Computed values

ZnNiP [No. 139]
functional: PBEsol+DMFT
coefficient of the T-linear term in the electronic heat capacity: 1.734 mJ/(mol K²)